| formula | symmetry | system | theory | result |
|---|---|---|---|---|
| TiBiS₂ | P6̄m2 | +3.6% shear strain between [11-20] and [0001] | PBEsol | wavenumber of the lowest-lying optical phonon at the Brillouin zone centre (negative if imaginary) 39.61 1/cm |
| 1T-NbTe₂ | - | +2.25% uniaxial strain along [11-20], other dimensions held | rVV10 | wavenumber of the lowest-lying optical phonon at the Brillouin zone centre (negative if imaginary) 101.9 1/cm |
| Ti₂RhPtZn₂ | P6̄m2 | - | HSE06 | wavenumber of the lowest-lying optical phonon at the Brillouin zone centre (negative if imaginary) -68.29 1/cm |
| PtCu₈ | I4/mmm | - | MEAM (force field) | wavenumber of the lowest-lying optical phonon at the Brillouin zone centre (negative if imaginary) 99.07 1/cm |
| trirutile-type MgBi₂O₆ | - | +3% uniaxial strain along [001] | N12 | wavenumber of the lowest-lying optical phonon at the Brillouin zone centre (negative if imaginary) 53.47 1/cm |
| GaAl3Sb3As | Pmm2 | -0.75% biaxial strain in the (100) plane | SevenNet-l3i5 (machine-learned potential) | wavenumber of the lowest-lying optical phonon at the Brillouin zone centre (negative if imaginary) 56.43 1/cm |
| BaSr2Ga3Sn3H3 | R3 | - | PBEsol | wavenumber of the lowest-lying optical phonon at the Brillouin zone centre (negative if imaginary) 72.47 1/cm |
| BaSr2Bi2 | P-3m1 | - | PBEsol | wavenumber of the lowest-lying optical phonon at the Brillouin zone centre (negative if imaginary) 55.31 1/cm; mean κ_lat (T = 300 K) 1.224 W/(m K); lattice thermal conductivity κ_⊥ (normal to c) at 300 K 1.277 W/(m K); lattice thermal conductivity in the c direction at 300 K 1.117 W/(m K); isotopically pure lattice thermal conductivity κ_pure at 300 K, averaged over x, y and z 1.224 W/(m K) |
| MoVSe₄ | P6̄m2 | on the lattice of MoVS4 | rVV10 | wavenumber of the lowest-lying optical phonon at the Brillouin zone centre (negative if imaginary) 41.75 1/cm |
| CdAl4As4S | R3m | -0.5% biaxial strain in the (10-10) plane | PBEsol | wavenumber of the lowest-lying optical phonon at the Brillouin zone centre (negative if imaginary) 39.01 1/cm; average electronic part of the relative permittivity 8.857; zero-frequency electronic refractive index (directional average) 2.976 |
| Cd₃HgZn₂Te₆ | Cm | +3% biaxial strain in the (100) plane, other dimensions held | HSE06 | wavenumber of the lowest-lying optical phonon at the Brillouin zone centre (negative if imaginary) 29.90 1/cm |
| Sc₃In₂GaN₆ | P3m1 | +1.12% shear strain between [1-100] and [0001] | PBEsol | wavenumber of the lowest-lying optical phonon at the Brillouin zone centre (negative if imaginary) 55.57 1/cm |